LDA run on Ca2OsO6 (space group P-3) finished: unit cell volume (9 atoms) = 99.73 Å³
optB88-vdW run on LiInNCl (space group No. 160) finished: unit cell volume (hexagonal axes) = 195.1 Å³, number of atoms in the cell = 12, volume per atom = 16.26 Å³
HSE06 run on SrScPO (space group Pmc21) finished: unit cell volume = 190.0 Å³, number of atoms in the cell = 8
LDA run on In2AlAsSb2 (space group Imm2) finished: unit cell volume = 352.7 Å³, number of formula units Z = 2
r2SCAN+U run on BeMoO4 (space group No. 152) finished: unit cell volume = 256.7 Å³, number of atoms in the cell = 18
r2SCAN+rVV10 run on Na2Ge3P3 (space group No. 12) finished: unit cell volume (Z = 4) = 709.4 Å³, volume per atom = 22.17 Å³
r2SCAN+U run on epsilon-Fe2O3 finished: unit cell volume = 427.2 Å³, number of atoms in the cell = 40, volume per atom = 10.68 Å³
optB88-vdW run on Sr4GeS5 (space group No. 79) finished: unit cell volume (20 atoms) = 536.0 Å³